Simulation summary

According to PET-OMat-S (machine-learned potential), TiNiPd₂ (No. 123) has a highest zone-centre vibration of the computed cell of 249.0 cm⁻¹ and an energy of mixing from TiNi3 and TiPd3 in the Pm-3m structure of 33.02 meV/atom.
According to HSE, Rb₄SnPbAs₄ (No. 23) has a highest zone-centre vibration of the computed cell of 217.6 cm⁻¹ and an energy of mixing from Rb2SnAs2 and Rb2PbAs2 in the Ibam structure of 1.009 meV/atom.
According to SevenNet-l3i5 (machine-learned potential), TaGaF₃ (No. 221) has a highest zone-centre vibration of the computed cell of 391.6 cm⁻¹.
At the SevenNet-l3i5 (machine-learned potential) level, ordered Mg₀.₅Hg₀.₅Se₀.₅Te₀.₅ (No. 8) (using the MnHgSeTe cell parameters) (remark: doubtful) shows a highest zone-centre vibration of the computed cell of 259.2 cm⁻¹.
At the PET-MAD-S 1.6 (machine-learned potential) level, lanthanum fluoride selenide (No. 63) shows a highest zone-centre vibration of the computed cell of 374.3 cm⁻¹.
According to r²SCAN, ordered Al₀.₂₅In₀.₇₅As (No. 215) has a highest zone-centre vibration of the computed cell of 329.3 cm⁻¹.
According to MACE-MPA-0 (machine-learned potential), La₂PtSi₃ (No. 5) has a highest zone-centre vibration of the computed cell of 371.7 cm⁻¹.
At the SevenNet-0 (machine-learned potential) level, ordered LaPdAl₀.₅Ga₁.₅Ge (No. 5) shows a highest zone-centre vibration of the computed cell of 287.4 cm⁻¹ and an energy of mixing from LaPdGa2Ge and LaPdAl2Ge in the Imm2 structure of -5.566 meV/atom.
According to PET-OMat-S (machine-learned potential), nickel oxide (No. 166) (uniaxial strain ε = -3% along [1-100]) has a highest zone-centre vibration of the computed cell of 534.4 cm⁻¹, an energy relative to the unstrained cell of 6.214 meV/atom and a uniaxial stress, positive in tension of -7.071 GPa.
According to SevenNet-l3i5+D3(BJ) (machine-learned potential), Cs2NaLaBr4Cl2 (I4/mmm) has a highest zone-centre vibration of the computed cell of 248.0 cm⁻¹.
According to SevenNet-0 (machine-learned potential), LaHg3Si (Fmm2) (remark: doubtful: it relaxed to a cell whose proportions differ from the given one's by over 8%) has a highest zone-centre vibration of the computed cell of 257.9 cm⁻¹.
At the GGA-PBEsol level, cassiterite (tin dioxide) shows a highest zone-centre vibration of the computed cell of 733.5 cm⁻¹.